First-principles data

Crystal  Space group  Theory  Remark  Result
Co2PdMn  P4mm, no. 99  DFT-PBEsol  another spin order may be lower  magnetic moment per formula unit 6.89 μB
AgCr4SnSe8  F-43m  DFT-r2SCAN  -  net magnetic moment 11.9 μB per formula unit
ZnTi  P4/mmm, no. 123  DFT-r2SCAN  -  total magnetic moment 0.00 μB per formula unit
Sn3Nb4  I4/mmm, no. 139  DFT-r2SCAN  -  net magnetic moment per formula unit 0.00 μB
Mn2LaSi2  I4/mmm, no. 139  DFT-r2SCAN  -  net moment per formula unit 0.00 μB
Nb3TaSc4O16  Pmm2, no. 25  DFT-PBEsol  -  net magnetic moment 0.00 μB per formula unit
MoAuLiCl6  R3, no. 146  rev-vdW-DF2  another spin order may be lower  total magnetic moment per formula unit 2.00 μB
Co7Ta4Hf6  I4/mmm, no. 139  DFT-r2SCAN  -  total spin moment 0.00 μB per formula unit
MgYb2Si2  P4/mbm, no. 127  r2SCAN+rVV10  -  magnetic moment per formula unit 0.00 μB
GaAuSiO5  Pnma, no. 62  DFT-r2SCAN  -  net magnetic moment 0.00 μB/formula unit
Pb2RuSnO6  P4/mmm  DFT-PBE  doubtful; another spin order may be lower  total magnetic moment per formula unit 1.27 μB
PuCs2O2Cl4  C2/m, no. 12  vdW-DF2  -  total spin moment 2.00 μB per formula unit
Li2O2  Pnma, no. 62  DFT-r2SCAN  -  magnetic moment per formula unit 0.00 μB
Sn2Al4IrCe  P4/mmm, no. 123  DFT-HSE06  another spin order may be lower  total magnetic moment 0.79 μB per formula unit
Pd2BaP4  I4/mmm, no. 139  DFT-r2SCAN  -  total magnetic moment 0.00 μB/formula unit
Mn8Ca7Si17O48  P1, no. 1  r2SCAN+U  the magnetic order is undecided  total spin moment 10.00 μB per formula unit